Computed values

crystal; space group; theory; result
Zr3Fe5Co3Al; R3m; DFT-r2SCAN; "magnetisation 0.91 T; spin polarisation at Fermi level -23 %"
U3B2C4; Immm; DFT-r2SCAN; magnetisation 0.35 T
PuIClF; R3m; r2SCAN+rVV10; magnetisation 0.56 T
TaW2Se4S2; R3m; r2SCAN+rVV10; "magnetisation 0.036 T; spin polarisation at Fermi level -44 %"